Calculated properties

[DFT-r2SCAN] ScZr₂Zn₉ (R3̄m): plasma frequency = 3.88 eV, rms Fermi velocity = 4.70 ×10⁵ m/s, resistivity times mean free path = 16.6 ×10⁻¹⁶ Ω m², lowest plasma frequency = 3.83 eV, highest plasma frequency = 3.90 eV, resistivity times mean free path along best axis = 16.2 ×10⁻¹⁶ Ω m²
[r2SCAN with HSE06 band edges] Mg4HgS5 (R3m), La on Hg's site (remark: further charges may be stable): unpaired electrons (charge +1) = 0.00, unpaired electrons (charge 0) = 1